r2SCAN meta-GGA run on BaScON in P4/nmm finished: cell volume (Z = 2) = 134.0 Å³
optB88-vdW run on cadmium oxide in Fm-3m, cubic finished: cell volume = 107.8 Å³, number of atoms in the cell = 8
DFT-LDA run on B2 cobalt aluminide finished: cell volume = 21.80 Å³, number of formula units Z = 1
DFT (PBEsol) run on AgLi8 in I4/mmm, tetragonal finished: cell volume = 325.9 Å³, number of formula units Z = 2
vdW-DF3-opt2 run on TlAs4O6Br in P6/mmm finished: cell volume (12 atoms) = 220.6 Å³
r2SCAN meta-GGA run on NbNi6Al in P63/mmc finished: cell volume = 184.3 Å³, number of formula units Z = 2, volume per atom = 11.52 Å³
PET-OMat-S (machine-learned potential) run on La2MnO2 in I4/mmm, tetragonal (remark: not the ground state; doubtful: it relaxed to a cell whose proportions differ from the given one's by over 8%) finished: cell volume = 245.4 Å³, number of atoms in the cell = 10
DFT (PBE) run on anti-CdI2-type dititanium oxide finished: cell volume = 36.93 Å³, number of atoms in the cell = 3, volume per atom = 12.31 Å³
r2SCAN meta-GGA run on HfCr2C2 in R-3m finished: cell volume (hexagonal axes) = 163.7 Å³, number of atoms in the cell = 15, volume per atom = 10.92 Å³
r2SCAN meta-GGA run on L12 TiZn3 in Pm-3m, cubic finished: cell volume (4 atoms) = 58.32 Å³
optB88-vdW run on Br3CdI3InTl in P1, triclinic finished: cell volume = 337.2 Å³, number of atoms in the cell = 9
r2SCAN+U run on Cu3F12LaTl2 in P-1, triclinic finished: cell volume = 265.5 Å³, number of atoms in the cell = 18
SCAN+rVV10 run on SrCd2H6 in P-31m finished: cell volume = 125.1 Å³, number of formula units Z = 1, volume per atom = 13.90 Å³
r2SCAN+rVV10 run on AsMgScTe in Pnma, orthorhombic finished: cell volume = 370.4 Å³, number of formula units Z = 4
r2SCAN meta-GGA run on AgCo6Ni in P-6m2, hexagonal finished: cell volume (Z = 1) = 92.25 Å³, volume per atom = 11.53 Å³
DFT (PBEsol) run on Nowotny–Juza AsCdLi finished: cell volume (Z = 4) = 243.0 Å³
rev-vdW-DF2 run on BiCdClO2 in P4mm, tetragonal finished: cell volume = 102.1 Å³, number of atoms in the cell = 5
PET-MAD-S 1.6 (machine-learned potential) run on GaMoN2 in P3m1, trigonal finished: cell volume = 46.24 Å³, number of formula units Z = 1, volume per atom = 11.56 Å³
rev-vdW-DF2 run on NaPPb in P6_3mc, hexagonal finished: cell volume = 162.5 Å³, number of formula units Z = 2
SevenNet-0+D3(BJ) (machine-learned potential) run on C9Cl5N in P-1, triclinic finished: cell volume (Z = 2) = 547.3 Å³
DFT (PBEsol) run on AgTiS2 in C2/m finished: cell volume (16 atoms) = 292.6 Å³
PET-OMat-S (machine-learned potential) run on Co2NiRhRu in Cm, monoclinic finished: cell volume = 120.6 Å³, number of atoms in the cell = 10
r2SCAN meta-GGA run on Sc10Tl3Sb3 in P-62m finished: cell volume (16 atoms) = 374.4 Å³
r2SCAN meta-GGA run on TiCuB in R-3m finished: cell volume (hexagonal axes) = 208.8 Å³, number of formula units Z = 6